olivine-type lithium iron arsenate
functional: r²SCAN+U
calculated electronic band gap: 2.14 eV

CaPt3As2 (space group Imma)
functional: r2SCAN
calculated electronic band gap: 0.00 eV